{"formula": "Li2CuAs", "sg": "F-43m", "xc": "r²SCAN", "theoretical smallest direct gap [eV]": 1.035}